Calculated properties

We ran r²SCAN+rVV10 on Ac9Sb4As2N3 (Pnma, orthorhombic) and found that its volume of the unit cell is 2338 Å³ and its number of formula units Z is 4.
We ran GGA-PBEsol on FeSb4 (C2/m, monoclinic) and found that its volume of the unit cell (Z = 2) is 244.8 Å³.
When HgTh2N2S2 (C2/m) is calculated with r²SCAN+rVV10, the volume of the unit cell is 285.9 Å³ and the number of atoms in the cell is 14.
We ran PET-MAD-S 1.6 (machine-learned potential) on InYPo2 (R-3m, rhombohedral) and found that its volume of the unit cell (hexagonal axes) is 438.4 Å³, its number of atoms in the cell is 12 and its volume per atom is 36.53 Å³.
When Sc5TiRu6 (Cmmm, orthorhombic) is calculated with r²SCAN, the volume of the unit cell is 382.3 Å³ and the number of formula units Z is 2.
When Pb2CGe (P-4m2, tetragonal) is calculated with r²SCAN, the volume of the unit cell is 199.2 Å³ and the number of formula units Z is 2.
When Y4Ir7Si6 (Im-3m, cubic) is calculated with GGA-PBE, the volume of the unit cell is 569.2 Å³, the number of formula units Z is 2 and the volume per atom is 16.74 Å³.
We ran CHGNet 0.3.0 (machine-learned potential) on ZrNi2Si2 (I4/mmm, tetragonal) and found that its volume of the unit cell (Z = 2) is 138.1 Å³.
We ran rVV10+SOC on PbCdSe2 (P-4m2, tetragonal) and found that its volume of the unit cell is 278.7 Å³, its number of atoms in the cell is 8 and its volume per atom is 34.83 Å³.
We ran PET-OMAD-S (machine-learned potential) on CdZnO2 (P3m1, trigonal) and found that its volume of the unit cell is 55.40 Å³ and its number of atoms in the cell is 4.
We ran r²SCAN on Bi2GeO5 (Cmc21) and found that its volume of the unit cell (32 atoms) is 468.5 Å³ and its volume per atom is 14.64 Å³.
When CaPtGa4 (Cmcm) is calculated with r²SCAN, the volume of the unit cell (24 atoms) is 442.8 Å³.
When Ba3Rh2Zn7 (I4/mmm) is calculated with r²SCAN, the volume of the unit cell (Z = 2) is 630.2 Å³ and the volume per atom is 26.26 Å³.
When TmPtSb (F-43m, cubic) is calculated with r²SCAN, the volume of the unit cell (Z = 4) is 282.1 Å³ and the volume per atom is 23.51 Å³.
When W4Mo3 (Fmm2) is calculated with PET-OMAD-S (machine-learned potential), the volume of the unit cell (28 atoms) is 435.5 Å³ and the volume per atom is 15.55 Å³.
When La3B2C2N2 (C2/m, monoclinic) is calculated with CHGNet 0.3.0 (machine-learned potential), the volume of the unit cell is 289.6 Å³ and the number of formula units Z is 2.
We ran PET-MAD-S 1.6 (machine-learned potential) on B12PbSi (P4/mmm) and found that its volume of the unit cell (Z = 1) is 142.4 Å³.
When Bi4S4Br2ICl (Fmm2, orthorhombic) is calculated with HSE06+D3, the volume of the unit cell is 1565 Å³ and the number of atoms in the cell is 48.
We ran LDA on Pd2GaSb (P-6m2) and found that its volume of the unit cell is 71.36 Å³, its number of atoms in the cell is 4 and its volume per atom is 17.84 Å³.
We ran PET-OMAD-S (machine-learned potential) on SnSi3 (P3m1, trigonal) and found that its volume of the unit cell (4 atoms) is 92.99 Å³ and its volume per atom is 23.25 Å³.
We ran r²SCAN on RhPd2Cu5 (I4/mmm) and found that its volume of the unit cell (Z = 2) is 203.6 Å³.
When Hf4ZnC3Bi (P21/m) is calculated with r²SCAN, the volume of the unit cell is 288.0 Å³ and the number of formula units Z is 2.
We ran EAM (force field) on Ta2MoCo (Fm-3m, cubic) and found that its volume of the unit cell (16 atoms) is 253.2 Å³.
When full-Heusler MnCo2Si is calculated with SevenNet-l3i5 (machine-learned potential), the volume of the unit cell (Z = 4) is 178.6 Å³ and the volume per atom is 11.17 Å³.
When RePtS2Se2 (Cm, monoclinic) is calculated with rev-vdW-DF2, the volume of the unit cell (12 atoms) is 234.7 Å³.
When hörnesite (Mg3(AsO4)2·8H2O) is calculated with r²SCAN+rVV10, the volume of the unit cell is 606.8 Å³ and the number of atoms in the cell is 74.
We ran SCAN on TiTaO2 (R-3m, rhombohedral) and found that its volume of the unit cell (hexagonal axes, Z = 9) is 419.4 Å³.
When Rb2LiCuMg2Te4 (C222, orthorhombic) is calculated with r²SCAN+rVV10, the volume of the unit cell (20 atoms) is 608.0 Å³ and the volume per atom is 30.40 Å³.
When CdZnGe2O6 (R3, rhombohedral) is calculated with GGA-PBEsol, the volume of the unit cell (hexagonal axes) is 320.3 Å³, the number of formula units Z is 3 and the volume per atom is 10.68 Å³.
We ran r²SCAN+rVV10 on Y5CTe4 (I4) and found that its volume of the unit cell (20 atoms) is 532.6 Å³.
When Hf2CoAl4 (Cm, monoclinic) is calculated with GGA-PBEsol, the volume of the unit cell (Z = 2) is 228.0 Å³.
When Rb2OsCl4Br2 (I4/mmm, tetragonal) is calculated with GGA-PBEsol, the volume of the unit cell (Z = 2) is 500.4 Å³.